First-principles data

Formula & Space group & Functional & Unit cell volume (hexagonal axes, Z = 3) [Å³] \\
\hline
Al$_4$RhSi$_2$Sr & R-3m & r2SCAN & 484.6 \\